First-principles data

Compound	Symmetry	Theory	Remark	c-axis electron-phonon resistivity at room temperature [micro-ohm cm]
YRuP	P-62m	r²SCAN	doubtful	10.96
YScCTe	P-6m2	GGA-PBEsol	doubtful	254.2